At the DFT-r2SCAN level, RuIr5Ga6 in Immm, No. 71 shows a n(Ga 4p) per atom summed over filled states of 2.1 and a centre of gravity of the occupied Ga 4p states with respect to the Fermi energy of -5.37 eV.
According to DFT-r2SCAN, HfTi2Ni3PdAs4 in Pm has a n(Hf 5d) per atom summed over filled states of 3.1, a centre of gravity of the occupied Hf 5d states with respect to the Fermi energy of -3.36 eV, a n(Ti 3d) per atom summed over filled states of 3.0, a centre of gravity of the occupied Ti 3d states with respect to the Fermi energy of -2.37 eV, a n(Ni 3d) per atom summed over filled states of 8.9 and a centre of gravity of the occupied Ni 3d states with respect to the Fermi energy of -2.30 eV.
At the DFT-r2SCAN level, HoCoC2 in Amm2, No. 38 shows a n(Ho 5d) per atom summed over filled states of 2.0, a centre of gravity of the occupied Ho 5d states with respect to the Fermi energy of -3.98 eV, a n(Co 3d) per atom summed over filled states of 7.8, a centre of gravity of the occupied Co 3d states with respect to the Fermi energy of -1.87 eV, a n(C 2p) per atom summed over filled states of 3.3 and a centre of gravity of the occupied C 2p states with respect to the Fermi energy of -5.21 eV.
At the DFT-r2SCAN level, Ta2NbIn in P4/mmm, No. 123 shows a n(Ta 5d) per atom summed over filled states of 3.9, a centre of gravity of the occupied Ta 5d states with respect to the Fermi energy of -2.05 eV, a n(Nb 4d) per atom summed over filled states of 4.4, a centre of gravity of the occupied Nb 4d states with respect to the Fermi energy of -2.06 eV, a n(In 5s) per atom summed over filled states of 1.0 and a centre of gravity of the occupied In 5s states with respect to the Fermi energy of -6.60 eV.
At the r2SCAN+rVV10 level, Ba2Sb2O2Se3 in C2/m, No. 12 shows a n(Ba 5p) per atom summed over filled states of 5.9, a centre of gravity of the occupied Ba 5p states with respect to the top of the valence band of -12.44 eV, a n(Sb 5s) per atom summed over filled states of 1.7, a centre of gravity of the occupied Sb 5s states with respect to the top of the valence band of -7.90 eV, a n(Sb 5p) per atom summed over filled states of 1.9 and a centre of gravity of the occupied Sb 5p states with respect to the top of the valence band of -3.94 eV.
According to DFT-r2SCAN, Na2Zn2Si2O7 in Ama2, No. 40 has a n(Zn 3d) per atom summed over filled states of 9.9, a centre of gravity of the occupied Zn 3d states with respect to the top of the valence band of -3.95 eV, a n(Si 3p) per atom summed over filled states of 0.9, a centre of gravity of the occupied Si 3p states with respect to the top of the valence band of -4.01 eV, a n(O 2p) per atom summed over filled states of 5.3 and a centre of gravity of the occupied O 2p states with respect to the top of the valence band of -2.45 eV.
According to DFT-r2SCAN, Y3Pd12Sb in P4/mmm has a n(Y 4d) per atom summed over filled states of 2.0, a centre of gravity of the occupied Y 4d states with respect to the Fermi energy of -2.81 eV, a n(Pd 4d) per atom summed over filled states of 9.3, a centre of gravity of the occupied Pd 4d states with respect to the Fermi energy of -2.71 eV, a n(Sb 5s) per atom summed over filled states of 1.6 and a centre of gravity of the occupied Sb 5s states with respect to the Fermi energy of -9.94 eV.
At the DFT-r2SCAN level, Hf4TiIn3 in P4/mmm, No. 123 shows a n(In 5p) per atom summed over filled states of 2.3 and a centre of gravity of the occupied In 5p states with respect to the Fermi energy of -3.13 eV.
According to DFT-r2SCAN, Ca3Pd2Au2Ge4 in Immm, No. 71 has a n(Pd 4d) per atom summed over filled states of 9.3, a centre of gravity of the occupied Pd 4d states with respect to the Fermi energy of -3.68 eV, a n(Au 5d) per atom summed over filled states of 9.7, a centre of gravity of the occupied Au 5d states with respect to the Fermi energy of -5.27 eV, a n(Ge 4s) per atom summed over filled states of 1.5 and a centre of gravity of the occupied Ge 4s states with respect to the Fermi energy of -8.96 eV.
At the DFT-r2SCAN level, CrPaS4 in C2/c shows a n(Cr 3d) per atom summed over filled states of 4.7, a centre of gravity of the occupied Cr 3d states with respect to the top of the valence band of -2.13 eV, a n(Pa 6d) per atom summed over filled states of 2.7, a n(Pa 5f) per atom summed over filled states of 1.7, a centre of gravity of the occupied Pa 5f states with respect to the top of the valence band of -1.60 eV and a n(S 3p) per atom summed over filled states of 4.4.
According to DFT-r2SCAN, Y5Co2 in C2/c, No. 15 has a n(Y 4d) per atom summed over filled states of 2.1, a centre of gravity of the occupied Y 4d states with respect to the Fermi energy of -1.39 eV, a n(Co 3d) per atom summed over filled states of 8.0 and a centre of gravity of the occupied Co 3d states with respect to the Fermi energy of -1.64 eV.
At the DFT-r2SCAN level, Sr2ZnAl2 in C2/m, No. 12 shows a n(Zn 3d) per atom summed over filled states of 10, a centre of gravity of the occupied Zn 3d states with respect to the Fermi energy of -7.24 eV, a n(Al 3p) per atom summed over filled states of 3.1 and a centre of gravity of the occupied Al 3p states with respect to the Fermi energy of -1.61 eV.
According to DFT-r2SCAN, NbMnB2 in Pnma, No. 62 has a n(Nb 4d) per atom summed over filled states of 4.1, a centre of gravity of the occupied Nb 4d states with respect to the Fermi energy of -3.43 eV, a n(Mn 3d) per atom summed over filled states of 5.8, a centre of gravity of the occupied Mn 3d states with respect to the Fermi energy of -2.35 eV, a n(B 2p) per atom summed over filled states of 2.6 and a centre of gravity of the occupied B 2p states with respect to the Fermi energy of -4.69 eV.
According to r2SCAN+rVV10, C7H14BiNO2S2 in P21 has a n(N 2p) per atom summed over filled states of 3.2, a centre of gravity of the occupied N 2p states with respect to the top of the valence band of -4.64 eV, a n(H 1s) per atom summed over filled states of 0.7, a centre of gravity of the occupied H 1s states with respect to the top of the valence band of -5.39 eV, a n(Bi 6s) per atom summed over filled states of 1.9 and a centre of gravity of the occupied Bi 6s states with respect to the top of the valence band of -9.40 eV.
At the DFT-r2SCAN level, Sc4ZrAl5 in P4/mmm, No. 123 shows a n(Sc 3d) per atom summed over filled states of 2.0, a centre of gravity of the occupied Sc 3d states with respect to the Fermi energy of -2.00 eV, a n(Zr 4d) per atom summed over filled states of 3.3, a centre of gravity of the occupied Zr 4d states with respect to the Fermi energy of -2.23 eV, a n(Al 3p) per atom summed over filled states of 2.3 and a centre of gravity of the occupied Al 3p states with respect to the Fermi energy of -2.90 eV.
At the r2SCAN+rVV10 level, InGa2Se4 in P-42m, No. 111 shows a n(In 5s) per atom summed over filled states of 1.2, a centre of gravity of the occupied In 5s states with respect to the Fermi energy of -6.84 eV, a n(In 5p) per atom summed over filled states of 1.5, a n(Ga 4s) per atom summed over filled states of 1.1, a centre of gravity of the occupied Ga 4s states with respect to the Fermi energy of -8.34 eV and a n(Ga 4p) per atom summed over filled states of 1.6.